Calculated properties

elpasolite Cs2LiUCl6; r2SCAN+U shifted to the HSE06 gap; long-wavelength index of refraction: 1.73; electronic part of the relative permittivity (εel): 2.99; n at 589 nm: 1.77; Abbe number Vd: 20; E_onset (direct absorption, α = 1/μm): 3.18 eV; theoretical absorption onset relative to the band gap: 0.04 eV
tetragonal ordered ZrSiTe0.5S0.5 [No. 99]; r2SCAN meta-GGA (remark: metallic, and in good metals electrons carry most of the heat); Pugh's ratio B/G: 1.20; longitudinal acoustic velocity: 5.28 km s⁻¹; S-wave velocity VS: 3.32 km s⁻¹; mean sound velocity vm: 3.65 km s⁻¹; Debye temperature TD: 401 K; amorphous limit of the lattice thermal conductivity: 0.90 W m⁻¹ K⁻¹